DFT results

Zn7Ga in I4/mmm by r2SCAN -> mean Bader charge (Zn) 0.02 e, mean Bader charge (Ga) -0.14 e
Ba3Ga2Te6 in No. 15 by r²SCAN+rVV10 -> mean Bader charge (Ba) 1.44 e, mean Bader charge (Ga) 0.69 e, mean Bader charge (Te) -0.95 e
Co6Sc12Te in No. 204 by r2SCAN -> mean Bader charge (Co) -1.97 e, mean Bader charge (Te) -1.77 e
BaCu8Mg2O26V6 in No. 6 by r²SCAN+U -> mean Bader charge (Ba) 1.68 e, mean Bader charge (Cu) 1.27 e, mean Bader charge (Mg) 1.77 e, mean Bader charge (V) 2.28 e, mean Bader charge (O) -1.12 e
AlNi5 in No. 65 by r2SCAN -> mean Bader charge (Ni) -0.41 e, mean Bader charge (Al) 2.07 e
AlGa3Zn in No. 2 by r2SCAN -> mean Bader charge (Zn) -0.07 e, mean Bader charge (Ga) -0.27 e, mean Bader charge (Al) 0.88 e
Sc4Pb2N in I4/mmm by r2SCAN -> mean Bader charge (Sc) 1.51 e, mean Bader charge (Pb) -2.00 e, mean Bader charge (N) -2.04 e
Cs2Cu2Sb2Se5 in No. 2 by r²SCAN+rVV10 -> mean Bader charge (Cs) 0.80 e, mean Bader charge (Cu) 0.37 e, mean Bader charge (Sb) 0.85 e, mean Bader charge (Se) -0.81 e
CsYMnSe3 in Cmcm by r²SCAN+rVV10 -> mean Bader charge (Cs) 0.81 e, mean Bader charge (Y) 1.96 e, mean Bader charge (Mn) 1.03 e, mean Bader charge (Se) -1.26 e
Ba3OTe2 in No. 62 by r²SCAN+rVV10 -> mean Bader charge (Ba) 1.42 e, mean Bader charge (O) -1.44 e, mean Bader charge (Te) -1.41 e
F6SeSr in No. 225 by r2SCAN -> mean Bader charge (Sr) 1.77 e, mean Bader charge (Se) 2.41 e, mean Bader charge (F) -0.70 e
In2IrZr6 in No. 189 by r2SCAN -> mean Bader charge (Zr) 1.00 e, mean Bader charge (Ir) -2.75 e, mean Bader charge (In) -1.63 e
MnO3Ti in No. 12 by r²SCAN+U -> mean Bader charge (Mn) 1.55 e, mean Bader charge (Ti) 2.32 e, mean Bader charge (O) -1.29 e
HgK2Po2 in No. 72 by r²SCAN+rVV10 -> mean Bader charge (K) 0.79 e, mean Bader charge (Hg) -0.03 e, mean Bader charge (Po) -0.78 e
Y2MgCBi in P4/mmm by r2SCAN -> mean Bader charge (Y) 1.61 e, mean Bader charge (Mg) 1.55 e, mean Bader charge (C) -2.67 e, mean Bader charge (Bi) -2.10 e
AsCu2S4 in No. 121 by r2SCAN -> mean Bader charge (Cu) 0.62 e, mean Bader charge (As) 1.09 e, mean Bader charge (S) -0.58 e
La2Pt5Ga3 in Ibam by r2SCAN -> mean Bader charge (La) 1.69 e, mean Bader charge (Pt) -0.97 e, mean Bader charge (Ga) 0.50 e
C12H16Te2 in P21 by r²SCAN+rVV10 -> mean Bader charge (H) 0.02 e, mean Bader charge (Te) 0.68 e
Mn2NiPt9 in No. 123 by r2SCAN -> mean Bader charge (Mn) 1.13 e, mean Bader charge (Ni) 0.55 e, mean Bader charge (Pt) -0.31 e
RbAcSiSe4 in P21/m by r²SCAN+rVV10 -> mean Bader charge (Rb) 0.83 e, mean Bader charge (Ac) 2.03 e, mean Bader charge (Si) 2.25 e, mean Bader charge (Se) -1.28 e
CdZn2F6 in C2/m by r2SCAN -> mean Bader charge (Cd) 1.54 e, mean Bader charge (Zn) 1.52 e, mean Bader charge (F) -0.76 e
CsBi(SeO4)2 in R-3 by r2SCAN -> mean Bader charge (Cs) 0.92 e, mean Bader charge (Bi) 2.17 e, mean Bader charge (Se) 2.96 e, mean Bader charge (O) -1.13 e
InMgSc in No. 189 by r2SCAN -> mean Bader charge (Sc) 1.42 e, mean Bader charge (Mg) 1.41 e, mean Bader charge (In) -2.83 e
CH4N6 in No. 14 by r²SCAN+rVV10 -> mean Bader charge (C) 1.65 e, mean Bader charge (H) 0.47 e, mean Bader charge (N) -0.59 e
Ni14RhZn in No. 38 by r2SCAN -> mean Bader charge (Ni) 0.00 e, mean Bader charge (Rh) -0.41 e, mean Bader charge (Zn) 0.36 e
AlSr2Zn2 in No. 12 by r2SCAN -> mean Bader charge (Sr) 1.27 e, mean Bader charge (Zn) -1.14 e, mean Bader charge (Al) -0.25 e
Al2CrCuS8Ti2 in No. 8 by r2SCAN -> mean Bader charge (Cu) 0.59 e, mean Bader charge (Al) 2.34 e, mean Bader charge (Cr) 1.40 e, mean Bader charge (Ti) 1.72 e, mean Bader charge (S) -1.26 e
Ag10InMg6 in No. 162 by r2SCAN -> mean Bader charge (Mg) 1.55 e, mean Bader charge (Ag) -0.89 e, mean Bader charge (In) -0.47 e
Al2Au2MgY in No. 164 by r2SCAN -> mean Bader charge (Y) 1.76 e, mean Bader charge (Mg) 1.61 e, mean Bader charge (Au) -2.98 e, mean Bader charge (Al) 1.29 e
FeIn2Pd8 in No. 71 by r2SCAN -> mean Bader charge (Fe) 0.85 e, mean Bader charge (Pd) -0.30 e, mean Bader charge (In) 0.78 e
MgSr2Zn2 in No. 127 by r2SCAN -> mean Bader charge (Sr) 1.26 e, mean Bader charge (Mg) 0.10 e, mean Bader charge (Zn) -1.32 e
Hf3Mn8Ta in No. 1 by r2SCAN -> mean Bader charge (Hf) 1.22 e, mean Bader charge (Ta) 0.33 e, mean Bader charge (Mn) -0.50 e